{"formula": "AsMoPTa", "sg": "Imm2", "xc": "optPBE-vdW", "ΔE_f [eV atom⁻¹]": -0.53}
{"formula": "hexagonal MnNiGa", "sg": "P63/mmc", "xc": "DFT (r2SCAN)", "ΔE_f [eV atom⁻¹]": -0.37}
{"formula": "CaGe₂NiRh", "sg": "I4̄m2", "xc": "DFT-PBEsol", "ΔE_f [eV atom⁻¹]": -0.67}
{"formula": "Sn₂Te₅", "sg": "C2/m", "xc": "r²SCAN+rVV10", "ΔE_f [eV atom⁻¹]": -0.09}